[r2SCAN+rVV10] AgGaSi2P4 (I-4), (110) surface (remark: may be polar): surface formation energy = 1.0 J m⁻²
[r2SCAN] (0001) InSc2 surface (P6_3/mmc): surface formation energy = 1.3 J m⁻²
[PBEsol] (001) ZnZr2Si2As2 surface (P-4m2): surface formation energy = 1.1 J m⁻²
[r2SCAN+rVV10] Sr2BiGeS5 (Cmc21), (010) surface, ending in S over S: surface formation energy = 0.6 J m⁻²
[r2SCAN+rVV10] (210) B1 barium telluride surface, outermost layer half a layer of BaTe, subsurface BaTe: surface formation energy = 0.6 J m⁻²
[r2SCAN] (101) Sn2ZnCdCu4S8 surface (P-42m): surface formation energy = 0.6 J m⁻²
[r2SCAN+U] Sr2CrMoO6 (C2/m), (001) surface, ending in half a plane of Cr over O: surface formation energy = 1.5 J m⁻²
[r2SCAN] manganese(II) telluride (MnTe) (F-43m), (110) surface: surface formation energy = 0.4 J m⁻²
[r2SCAN+rVV10] Mg3CdTe4 (P-43m), (210) surface: surface formation energy = 0.5 J m⁻²
[PET-MAD-S 1.6 (machine-learned potential)] (001) IrCa4 surface (I4_1/amd), 8.1 Å film: surface formation energy = 0.6 J m⁻²
[r2SCAN] magnesium aluminum oxide (MgAl2O4) (I-42d), (100) surface: surface formation energy = 1.7 J m⁻²; vs measured: MgAl2O4 (spinel, Fd-3m): mean surface energy = 1.8 J/m² (surface enthalpy, average over faces, derived indirectly, oxide melt solution calorimetry)
[PBEsol] (10-10) Ni3Ti3Ge2Si surface (P-62m), 10.7 Å film: surface formation energy = 2.5 J m⁻²
[r2SCAN] (001) Rh5Ca2B4 surface (Fmmm), outermost layer half a layer of Rh, subsurface Ca: surface formation energy = 2.3 J m⁻²
[r2SCAN] NbSiO4 (I41/amd), (310) surface: surface formation energy = 1.0 J m⁻²
[r2SCAN] CaPtSi (P213), (110) surface, ending in half a plane of Ca over CaPtSi: surface formation energy = 1.2 J m⁻²
[r2SCAN] CaZn2N2 (P-3m1), (0001) surface: surface formation energy = 0.9 J m⁻²